Simulation summary

Q: What does PET-OMat-S (machine-learned potential) give for BaAuSn [P63/mmc]?
A: The volume of the conventional unit cell (6 atoms) is 198.2 Å³.

Q: What does r²SCAN give for Li<sub>2</sub>ZnO<sub>2</sub> [P2<sub>1</sub>/c]?
A: The volume of the conventional unit cell is 186.0 Å³, the number of formula units Z is 4 and the volume per atom is 9.300 Å³.